DFT results

Ga6P2AsSb3 (space group P1), neutral P vacancy (site 2 of 2), 24-atom cell, from the pure elements | r²SCAN-L (remark: doubtful: it includes the strain energy of another functional's geometry) | defect formation energy: 2.72 eV
HfZr3C4 (space group Cm), on the lattice of HfZr3B4 | optB88-vdW | density of states within about 0.2 eV of the Fermi energy: 0.168 states/eV per atom
BaCuCrTe3 (space group P2_1/m) | r²SCAN+rVV10 | density of states effective mass for electrons: 1.7 mₑ | N_C (300 K): 5.4e+19 cm^-3 | energy separation to the next conduction band of the same spin: 0.01 eV | m_h*: 0.53 mₑ | density of states effective mass of holes: 0.99 mₑ | N_v at 300 K: 2.5e+19 cm^-3
Ta4NiRh (space group I422) | r2SCAN | Fermi-level DOS including spin-orbit effects: 0.74 per eV per atom | E_coh with spin-orbit coupling: 6.95 eV/atom
CdZnO2 (space group P3m1), at 300 K | r2SCAN | lattice thermal conductivity (k_L): 12 W/mK | lattice thermal conductivity κ_l in the absence of isotopic disorder: 13 W/mK | lattice thermal conductivity including grain-boundary scattering (100 nm grains): 8.0 W/mK | thermal diffusivity due to phonons: 4.9 mm²/s | constant-volume volumetric heat capacity ρc_v: 2.48 MJ/(m³ K) | heat-capacity-weighted anharmonic phonon linewidth as a percentage of frequency: 1.6
Li7NpO6 (space group R3) | r²SCAN shifted to the HSE06 gap | index of refraction at 589 nm for light polarized perpendicular to the c-axis: 1.80 | refractive index along the c axis at 589 nm: 1.84
CeRhAsO (space group P4/nmm) | r2SCAN | E_form: -2.14 eV/atom
ZnBe2S3 (space group Fdd2) | r2SCAN (remark: signs depend on the cell's orientation) | r13^ion: -0.21 pm/V | r23^ion: 0.23 pm/V | r42^ion: 0.27 pm/V | r51^ion: -0.32 pm/V | r33^ion: -0.04 pm/V